Simulation summary

Compound, Space group, Method, Unit cell volume (Z = 2) [Å³], Volume per atom [Å³]
HfTaNb2S8, C2/m, rVV10, 493.1, 20.55